trigonal BiPtTeO6 [P-31c]; r²SCAN; width of hyperbolic range 0.00 eV; mean interband ε2 from 800 to 2500 nm 7.5
tetragonal Zr2CrRh [P4/mmm]; r²SCAN; width of hyperbolic range 0.00 eV; mean interband ε2 from 800 to 2500 nm 54
monoclinic Ni2GaGe [P2_1]; r²SCAN; width of hyperbolic range 0.00 eV; mean interband ε2 from 800 to 2500 nm 29
monoclinic Au3InGaSb [P2_1/m]; r²SCAN; width of hyperbolic range 0.00 eV; mean interband ε2 from 800 to 2500 nm 72
monoclinic SrPdSn [P2_1/c]; r²SCAN; width of hyperbolic range 0.00 eV; mean interband ε2 from 800 to 2500 nm 30
monoclinic ordered IrSn0.75Ge0.25 [Pm]; r²SCAN; width of hyperbolic range 0.00 eV; mean interband ε2 from 800 to 2500 nm 23
orthorhombic BaNi2Zn [Pmma]; r²SCAN; width of hyperbolic range 0.00 eV; mean interband ε2 from 800 to 2500 nm 25
orthorhombic Sr2IrCuAl4 [Amm2]; r²SCAN; width of hyperbolic range 0.00 eV; mean interband ε2 from 800 to 2500 nm 35
La2RuCu3 [Cm]; r²SCAN; width of hyperbolic range 0.00 eV; mean interband ε2 from 800 to 2500 nm 47
orthorhombic BaAuGa2 [Cmcm]; r²SCAN; width of hyperbolic range 0.00 eV; mean interband ε2 from 800 to 2500 nm 26
monoclinic Mg4PtBi [C2/c]; r²SCAN; width of hyperbolic range 0.00 eV; mean interband ε2 from 800 to 2500 nm 35
tetragonal In4As3Se [I-42m]; r²SCAN+rVV10; width of hyperbolic range 0.00 eV; mean interband ε2 from 800 to 2500 nm 1.1
tetragonal Ba2Au4Ga3Bi [P-4m2]; r²SCAN; width of hyperbolic range 0.00 eV; mean interband ε2 from 800 to 2500 nm 43
BaCa2Mg2Sn2 [R-3m]; r²SCAN; width of hyperbolic range 0.00 eV; mean interband ε2 from 800 to 2500 nm 9.7
Mg5In2Ga2 [Cmce]; r²SCAN; width of hyperbolic range 0.00 eV; mean interband ε2 from 800 to 2500 nm 72
tetragonal Sc3TiCu2 [P4mm]; r²SCAN; width of hyperbolic range 0.00 eV; mean interband ε2 from 800 to 2500 nm 36
tetragonal Y2ZrGa9 [P4/mmm]; r²SCAN; width of hyperbolic range 0.00 eV; mean interband ε2 from 800 to 2500 nm 38
orthorhombic La2Rh3Ga2 [Cmcm]; r²SCAN; width of hyperbolic range 0.00 eV; mean interband ε2 from 800 to 2500 nm 39
orthorhombic CaMgAg6 [Pmm2]; r²SCAN; width of hyperbolic range 0.00 eV; mean interband ε2 from 800 to 2500 nm 49
hexagonal Mg4Cu3 [P6/mmm]; r²SCAN; width of hyperbolic range 0.00 eV; mean interband ε2 from 800 to 2500 nm 64
Y3RhPt2Zn2Sn [Amm2]; r²SCAN; width of hyperbolic range 0.00 eV; mean interband ε2 from 800 to 2500 nm 40
orthorhombic LaMgAg2 [Amm2]; r²SCAN; width of hyperbolic range 0.00 eV; mean interband ε2 from 800 to 2500 nm 38
orthorhombic Y2Zn5Ga [Cmcm]; r²SCAN; width of hyperbolic range 0.00 eV; mean interband ε2 from 800 to 2500 nm 43
monoclinic Ni8Al2Si [C2/m]; r²SCAN; width of hyperbolic range 0.00 eV; mean interband ε2 from 800 to 2500 nm 42
Y2CuAl3 [P63/mmc]; r²SCAN; width of hyperbolic range 0.00 eV; mean interband ε2 from 800 to 2500 nm 36
orthorhombic Sr2Pd4Si3 [Cmce]; r²SCAN; width of hyperbolic range 0.00 eV; mean interband ε2 from 800 to 2500 nm 35
tetragonal Ag4Zn3Al [P4/mmm]; r²SCAN; width of hyperbolic range 0.00 eV; mean interband ε2 from 800 to 2500 nm 16
orthorhombic ScMgZr6 [Amm2]; r²SCAN; width of hyperbolic range 0.00 eV; mean interband ε2 from 800 to 2500 nm 48
monoclinic Sr5Ni2Zn5 [C2/m]; r²SCAN; width of hyperbolic range 0.00 eV; mean interband ε2 from 800 to 2500 nm 36
tetragonal Mg4RhGa [I4/mcm]; r²SCAN; width of hyperbolic range 0.00 eV; mean interband ε2 from 800 to 2500 nm 35
trigonal Zr3SnCN [P-3m1]; r²SCAN; width of hyperbolic range 0.00 eV; mean interband ε2 from 800 to 2500 nm 39
orthorhombic CrNi5 [Cmmm]; r²SCAN; width of hyperbolic range 0.00 eV; mean interband ε2 from 800 to 2500 nm 64